* Ba3N7P3 (P2/c, monoclinic): r²SCAN calculated direct-gap volume deformation potential aV -2.47 eV, hydrostatic bulk modulus 94.3 GPa
* FeGaIrTi (F-43m, cubic): r²SCAN calculated direct-gap volume deformation potential aV -2.33 eV, d(log moment)/d(log volume) 10.7, hydrostatic bulk modulus 201 GPa
* YPaGe2O8 (I-4m2): r²SCAN calculated direct-gap volume deformation potential aV -4.69 eV, hydrostatic bulk modulus 175 GPa